[r2SCAN+rVV10] NaAlTe2 (space group I-42d): effective mass of holes in the a–b plane = 0.92 m_e, hole eff. mass (c direction) = 0.38 m_e
[HSE06] Ca2LuWO6 (space group C2/m): computed E_g (direct) = 1.55 eV
[r2SCAN+rVV10] BaHgS2 (space group Pmc21): bulk/shear modulus ratio = 2.17, longitudinal sound velocity = 3.38 km s⁻¹, transverse speed of sound = 1.80 km s⁻¹, Debye velocity = 2.02 km s⁻¹, characteristic Debye temperature Θ = 198 K, minimum lattice contribution to the thermal conductivity = 0.42 W m-1 K-1
[r²SCAN] FeCo2Ni (space group P4/mmm): (ρλ)_max (worst transport axis) = 7.71 ×10⁻¹⁶ Ω m², degree of transport spin polarisation = 51 %
[r2SCAN+U shifted to the HSE06 gap] CuFe2Ti3(PO4)6 (space group P1): index of refraction at 589 nm for light polarized 48° from the c-axis = 1.86, index of refraction at 589 nm for light polarized 45° from the c-axis = 1.87, refractive index at 589 nm in a direction 27° from the a axis = 1.90
[HSE06+SOC] Ca2LaAgSe4 (space group P2/m): electrical conductivity per relaxation time σ/τ of the undoped material in its most conductive direction at 900 K = 0.00035 ×10¹⁸ per Ω m s, second-largest principal value of intrinsic σ/τ at 900 K = 0.00035 ×10¹⁸ per Ω m s, intrinsic conductivity per relaxation time σ/τ at 900 K along the least conductive axis = 1.7e-05 ×10¹⁸ per Ω m s
[r²SCAN] YTi2S4I (space group P4/mmm), (001) biaxial strain, ε_∥ = -3%, ε_⊥ = 0: average distance from each atom to its closest neighbor = 2.413 angstrom, minimum first-shell distance around I = 2.709 angstrom, distance from iodine to the furthest atom in its first coordination sphere = 2.709 angstrom
[r2SCAN, from the elastic constants] Al4CO4 (aluminum tetraoxycarbide) (space group Cmc2_1): compressional wave speed in the polycrystal = 9.26 km s⁻¹, polycrystalline transverse sound velocity = 5.16 km s⁻¹, Θ_D (elastic) = 736 K
[r2SCAN with HSE06 band edges] Re contact on In2AsP(001) (remark: this method failed a lab check: a barrier's change between two contacts on one III–V crystal; this method failed a lab check: a barrier's change between two nitrides or other such compounds on Si or Ge): n-type Schottky barrier = 0.00 eV, p-type Schottky barrier = 0.75 eV
[r²SCAN] Sc5SiO5 (space group C2/m), (110) surface plane, outermost layer a half-occupied layer of Sc, subsurface O: workfunction = 2.6 eV
[SevenNet-0 (machine-learned potential)] HfMgTi2Sb2 (space group I4mm): formation energy from the elements = -0.4 eV/atom
[r2SCAN+rVV10] TaNiTe2 (space group P2_1/c): E_exf per unit area = 24.1 meV/Å², exfoliation energy E_exf = 74 meV atom⁻¹, single-layer electronic density of states at the Fermi energy = 0.53 per eV per atom, monolayer WF = 4.41 eV, geometric thickness of one layer (without vdW radii) = 4.63 angstrom
[HSE06] CoAlGe (space group P4/nmm), (110)-plane biaxial strain: +2%: wavenumber of the lowest-lying optical phonon at the Brillouin zone centre (negative if imaginary) = 138.0 cm^-1
[r2SCAN+rVV10] NaBi (space group P4/mmm), (111) surface: specific surface energy = 0.5 J m-2
[r²SCAN] Mn3Si (trimanganese silicide) (space group Pmmn): formation energy from the elements = -0.2 eV/atom [measured: Mn3Si (Fm-3m): formation enthalpy = -137 kJ/mol (298 K)]
[GGA-PBEsol] CaSnC2O6 (space group R-3): formation energy from the elements = -1.8 eV/atom
[r²SCAN] Sc3O (space group P-3m1): shear elastic modulus = 42 GPa, Young's modulus = 108 GPa
[r2SCAN with HSE06 band edges] Li8PbO6 (space group R-3), Li on Pb's site, in the growth that favours it most: defect formation energy with E_F halfway between the VBM and CBM = 3.09 eV
[HSE06] CsPuVI6 (space group P312): largest magnitude of the magnetisation integrated over one Pu-centred atomic sphere = 4.91 μB, largest magnitude of the magnetisation integrated over one V-centred atomic sphere = 2.70 μB
[r²SCAN] Sc6ZnP2Se3 (space group C2/m): mean imaginary part of the interband dielectric function from 800 to 2500 nm = 24
[r2SCAN with HSE06 band edges] YF3 (yttrium fluoride) (space group P-3c1), Zr_Y, Δμ at the growth limit of lowest defect ΔH_f: defect formation energy with E_F halfway between the VBM and CBM = -1.04 eV
[HSE06+SOC] Mg2SeS (space group R-3m), p-type transport: S at carrier concentration 1e+18 cm⁻³ and T = 900 K = 666 μV K⁻¹, S at carrier concentration 1e+19 cm⁻³ and T = 900 K = 469 μV K⁻¹, S at carrier concentration 1e+20 cm⁻³ and T = 900 K = 279 μV K⁻¹, S at carrier concentration 1e+21 cm⁻³ and T = 900 K = 131 μV K⁻¹
[r2SCAN+rVV10 shifted to the HSE06 gap] K2CaCdP2 (space group Ibam): n_∞ = 2.54, ion-clamped dielectric constant = 6.44, RI at 589 nm = 3.00, Δn (long-wavelength limit) = 0.162, 589 nm birefringence = 0.347, absorption threshold for vertical transitions at α = 1 μm⁻¹ = 2.14 eV
[HSE06] HgBe5I12 (space group P1): phonon thermal conductivity in the direction of highest conductivity at 300 K from HSE06 Boltzmann transport calculations = 0.29 W m-1 K-1
[r2SCAN+U] FeGeSbO6 (space group P4_2nm): antimony 5s occupation number per atom = 0.7, centroid of the occupied Sb 5s PDOS (E_VBM = 0) = -8.61 eV, antimony 5p occupation number per atom = 1.1, centroid of the occupied Sb 5p PDOS (E_VBM = 0) = -5.16 eV, oxygen 2p occupation number per atom = 5.1, centroid of the occupied O 2p PDOS (E_VBM = 0) = -3.00 eV
[strained cells' stresses (r2SCAN+rVV10)] chalcopyrite AgGaS2 (space group I-42d): longitudinal elastic modulus (AMSET input) = 96 GPa
[r2SCAN+rVV10] BaAg2Se2 (space group P-3m1): average partial charge on silver by Bader partitioning = 0.27 e, average partial charge on barium by Bader partitioning = 1.40 e, average partial charge on selenium by Bader partitioning = -0.97 e
[r2SCAN with HSE06 band edges] In contact on AlN(10-10) (remark: this method failed its lab check): n-type Schottky barrier = 2.39 eV, p-type Schottky barrier = 3.22 eV
[r²SCAN] CaPtH6 (space group R-3m): electron band mass = 0.45 m_e
[r2SCAN+rVV10] KYSe2 (space group R-3m): average partial charge on potassium by Bader partitioning = 0.80 e, average partial charge on yttrium by Bader partitioning = 1.98 e, average partial charge on selenium by Bader partitioning = -1.39 e
[r²SCAN] ScZr3Sn2C2 (space group P3m1): normalized first moment of the occupied Sn 5p projected density of states about E_F = -2.80 eV, carbon 2p occupation number per atom = 3.3, normalized first moment of the occupied C 2p projected density of states about E_F = -3.09 eV
[r²SCAN] Y5NiS4 (space group I4/m): formation energy from the elements = -1.9 eV/atom